DFT results

TiIn31P32 in P-43m, cubic was studied in r2SCAN meta-GGA (remark: the magnetic order is undecided), where its net magnetic moment equals 0.02 μB per atom.

Within r2SCAN meta-GGA, FeRh3Ga2 in P4/mmm, tetragonal is found to have a net magnetic moment of 0.72 μB per atom.

Within r2SCAN+rVV10, CsNpBr6 in R-3m is found to have a net magnetic moment of 0.00 μB per atom.

Within r2SCAN meta-GGA, Ba2Nb7O10 in I4/mmm, tetragonal is found to have a net magnetic moment of 0.00 μB per atom.

Within HSE06 hybrid DFT, FeCo2Ir2ZnGa2 in P4mm, tetragonal is found to have a net magnetic moment of 0.74 μB per atom.

CuCrSnSe4 in Imma was studied in r2SCAN meta-GGA, where its net magnetic moment equals 0.00 μB per atom.

Within AM05, Co5Al4Si in P4/mmm, tetragonal is found to have a net magnetic moment of 0.08 μB per atom.

CoTi2O2(PO4)2 in P21/c was studied in r2SCAN+U, where its net magnetic moment equals 0.20 μB per atom.

MnCoP2 in Pmc2_1, orthorhombic was studied in r2SCAN meta-GGA, where its net magnetic moment equals 0.00 μB per atom.

Mo4Rh8Co3Ni in Cm, monoclinic (+1% equibiaxial strain in (010)) was studied in r2SCAN meta-GGA, where its net magnetic moment equals 0.29 μB per atom.

FeSn(BO3)2 in P-1, triclinic was studied in r2SCAN+U, where its net magnetic moment equals 0.00 μB per atom.

Within LAK, kagome-staircase nickel orthovanadate is found to have a net magnetic moment of 0.15 μB per atom.

Within r2SCAN meta-GGA, GdMoO4F in P21/c is found to have a net magnetic moment of 0.00 μB per atom.

RaCaFe4O8 in P-31m, trigonal was studied in r2SCAN+U, where its net magnetic moment equals 0.00 μB per atom.

GeO2 in I-42d was studied in r2SCAN meta-GGA, where its net magnetic moment equals 0.00 μB per atom.

KNaPuCl6 in P-31c, trigonal was studied in r2SCAN+U, where its net magnetic moment equals 0.44 μB per atom.

Within r2SCAN meta-GGA, Mn4AlSnGe in Cm, monoclinic is found to have a net magnetic moment of 0.00 μB per atom.

Within HSE06 hybrid DFT, CaMnCr4Se8 in F-43m, cubic (-0.5% axial strain in the [111] direction) is found to have a net magnetic moment of 1.21 μB per atom.

Within r2SCAN+U, RbPuVF6 in Imma is found to have a net magnetic moment of 0.00 μB per atom.

Within HSE06 hybrid DFT, Be3SeS2 in Imm2, orthorhombic is found to have a net magnetic moment of 0.00 μB per atom.

Within r2SCAN meta-GGA, SrMg2Bi2 in P-3m1 is found to have a net magnetic moment of 0.00 μB per atom.

Within r2SCAN meta-GGA, Mn2AsTe in P-6m2, hexagonal is found to have a net magnetic moment of 0.00 μB per atom.

Ba2SrTeO6 in R-3, rhombohedral was studied in HSEsol, where its net magnetic moment equals 0.00 μB per atom.

FePt2Ni in P4/mmm, tetragonal was studied in WC, where its net magnetic moment equals 1.16 μB per atom.